First-principles data

vertical ZrSSe/HfS2 heterostructure of monolayers; HSE06 with r²SCAN's spin-orbit shift; calculated bandgap of HfS2 2.007 eV; calculated bandgap of ZrSSe 1.376 eV
tetragonal beryllium telluride (BeTe) (P4_2/mnm), under uniaxial strain of -2% in the [110] direction; r²SCAN; strain-induced change in total energy 1.704 meV per atom; longitudinal stress in uniaxial tension (+) or compression (−) -1.125 GPa
cubic calcium hafnium oxide (Ca6HfO8) (Fm-3m), Li dopant on a Ca site (Li_Ca); HSE06 (remark: further charges may be stable); ε(+1/0) − Ev 0.52 eV; Ec − ε(+1/0) 5.32 eV; ε(0/-1) − Ev 0.71 eV; Ec − ε(0/-1) 5.13 eV
Ba2MgH6 (Fm-3m); HSE06; calculated largest energy gap near the Fermi level 3.349 eV; calculated energy separation between the highest filled and lowest empty states 3.349 eV
cubic Ti-Cr-Al compound TiCr4Al (F-43m); r²SCAN; electronic density of states at the Fermi level N(EF) 0.79 per eV per atom
Ta4ZrVN6 (P-6), on the lattice of Ta4NbVN6; PBEsol+DMFT; largest long-lived d-shell local moment in the paramagnetic state 0.000 μB; max. instantaneous d moment 1.673 μB; quasiparticle mass renormalization 1.053
tetragonal Sr-Pd-In compound SrPd4In6 (I-42m); PBEsol; volume 22 Å3/atom
tetragonal lanthanum magnesium germanide (LaMg2Ge2) (I4/mmm); r²SCAN; La 5d PDOS at EF (states/eV/La atom) 0.90; La 4f PDOS at EF (states/eV/La atom) 0.12; Ge 4s PDOS at EF (states/eV/Ge atom) 0.058; Ge 4p PDOS at EF (states/eV/Ge atom) 0.36
Ba2IrF8 (C2/m), 193Ir Mössbauer spectrum; r²SCAN; isomer shift at Ir nuclei with respect to a metallic Ir absorber -1.78 mm/s
trigonal strontium magnesium iridium oxide (SrMgIrO6) (P312); r²SCAN; CIE 1976 lightness 73; CIE 1976 a* coordinate -6; b* -2; C* 6
tetragonal calcium bismuth oxide (CaBi2O6) (P4_2/mnm), electrons; r²SCAN + spin-orbit coupling (remark: The undoped crystal's own electrons and holes change the coefficient by 10 μV/K or more up to 10¹⁸ per cm³ at 300 K, up to 10¹⁹ at 600 K and up to 10¹⁹ at 900 K, and the second set's often at heavier doping and lower temperature too. Those values hang on the gap, and on giving electrons and holes the same relaxation time. r2SCAN usually makes a gap too narrow. HSE06 gives these bands a gap of 0.99 eV); Seebeck coefficient at 300 K and a carrier concentration of 1e+18 cm⁻³ -213 μV K⁻¹; Seebeck coefficient at 300 K and a carrier concentration of 1e+19 cm⁻³ -142 μV K⁻¹; Seebeck coefficient at 300 K and a carrier concentration of 1e+20 cm⁻³ -41 μV K⁻¹
orthorhombic IrPTe (Pbca), P monovacancy (V_P); r²SCAN with HSE06 band edges (remark: further charges may be stable); zero-phonon line for hole capture in charge state 0 0.96 eV; Franck–Condon shift for hole capture at charge 0 0.06 eV; photoluminescence peak energy for radiative recombination of a valence-band hole with the defect in charge state 0 0.90 eV; spectral width of the emission at T = 300 K (h⁺ capture, initial q = 0) 0.13 eV
La3PdAg3 (Imm2); r²SCAN; imaginary part of the dielectric constant due to interband transitions at 3 eV 8.3; imaginary part of the dielectric constant due to interband transitions at 5 eV 5.2
rhombohedral magnesium copper germanide (MgCu4Ge2) (R-3m); r²SCAN; imaginary part of the dielectric constant due to interband transitions at 3 eV 15; imaginary part of the dielectric constant due to interband transitions at 5 eV 6.9
CrMn3Ga2C2 (P3m1); r²SCAN; E_form -0.1 eV per atom
monoclinic C19H13BF2N2O2 (Cc); r²SCAN+rVV10; energy above hull (E_hull) 242 meV per atom; crystal binding energy relative to isolated atoms 5.43 eV per atom; D_calc 1.54 g/cc
B2 RhSc (100) (Pm-3m), Sc-terminated, with Rh beneath; r²SCAN; work function Φ 3.6 eV
monoclinic Y-Pt-In compound Y2Pt2In3 (C2/m); r²SCAN; spectral extent of optical hyperbolicity 0.00 eV; average interband ε₂ between 800 and 2500 nm 37
trigonal silver scandium sulfide (AgScS2) (P-3m1), self-trapped electron; r²SCAN (remark: no self-trapped carrier was found); polaron binding energy 0.00 eV
cubic zirconium platinum germanide (ZrPtGe) (F-43m); HSE06; calculated Eg 1.6 eV
cubic La-Ru-Zn compound La5Ru3Zn2 (I2_13); r²SCAN; compression modulus 73 GPa
tetragonal strontium nickel bismuth nitride (Sr2NiBiN) (P4/mmm); r²SCAN; compression modulus 63 GPa
SrCu9Ge4 (I4/mcm); r²SCAN; worst-axis ρ0λ 35.6 ×10⁻¹⁶ Ω m²
tetragonal scandium cobalt palladium carbide (Sc2CoPdC) (P4/mmm); r²SCAN; average QTAIM atomic volume of Sc 10.5 Å^3; average QTAIM atomic volume of Co 14.8 Å^3; average QTAIM atomic volume of Pd 26.2 Å^3; average QTAIM atomic volume of C 12.5 Å^3